Crystal, Symmetry, Case, observed, Method, Result
6H-cadmium(II) iodide, "P-3m1, No. 164", -, "CdI2 (CdI2 type, P-3m1): shear modulus = 8.51 GPa (298 K, Hill average of single-crystal elastic constants, Brillouin scattering), Poisson's ratio = 0.305 (298 K, Hill average of single-crystal elastic constants, Brillouin scattering); CdI2 (phase not stated): bulk modulus = 17.4 GPa; CdI2 (α, hexagonal): density = 5.67 g/cm³ (303 K)", r2SCAN+rVV10, shear modulus 9.5 GPa; Young's modulus 24.3 GPa; Poisson ratio 0.28; density 5.64 g/cm³; hydrostatic bulk modulus 17.2 GPa; universal anisotropy index 1.2
monoclinic NaAlAs2O7, "P2_1/c, No. 14", -, -, r2SCAN meta-GGA, quadrupole coupling size (Al) 2.26 MHz; highest NQR line (Al) 0.628 MHz
MgRu2Sb, Fm-3m, -, -, r2SCAN meta-GGA, plasma frequency 5.71 eV; rms Fermi velocity 7.68 ×10⁵ m/s; resistivity times mean free path 12.1 ×10⁻¹⁶ Ω m²
C24H18Cl2N2PdS2, P-1, -, -, r2SCAN+SOC, valence spin splitting 0.00 meV; valence spin splitting coefficient α 0.00 eV Å; conduction spin splitting 0.00 meV; conduction spin splitting coefficient α 0.00 eV Å
CaMgCu, P21/c, -, -, r2SCAN meta-GGA, resistivity times mean free path along worst axis 20.6 ×10⁻¹⁶ Ω m²
tetragonal CoRhGa2, "P4/mmm, No. 123", -, -, r2SCAN meta-GGA, nearest neighbours (Co–Ga) 2.56 Å; nearest neighbours (Rh–Ga) 2.56 Å
monoclinic magnesium metaborate, "C2/c, No. 15", T/K = 300, -, r2SCAN meta-GGA, median speed (heat carriers along the worst direction) 3.5 km/s; median lifetime (heat carriers along the worst direction) 6.1 ps
tetragonal CaRh4Ge2, "P4_2/mnm, No. 136", -, -, r2SCAN meta-GGA, unscreened plasma energy of free electrons 3.42 eV; least unscreened plasma energy over polarisations 2.78 eV; lowest plasmon 14.77 eV; sunlight absorbed by an opaque piece 39 %; daylight through a 10 nm film 16 %; width of hyperbolic range 0.00 eV
hexagonal ordered Hf0.25Zr0.75, "P6_3/mmc, No. 194", -, -, r2SCAN meta-GGA, width of hyperbolic range 0.00 eV; mean interband ε2 from 800 to 2500 nm 41
tetragonal CaAu6Zn, "P4/mmm, No. 123", -, -, r2SCAN meta-GGA, theoretical band gap 0.0 eV
rhombohedral AuSn2Sb, "R3m, No. 160", -, -, r2SCAN+rVV10, states at Fermi level with spin-orbit coupling 0.26 per eV per atom
tetragonal Li4UO5, "I4/m, No. 87", -, -, r2SCAN+U, density 5.78 g/cm³; energy above competing phases -21 meV/atom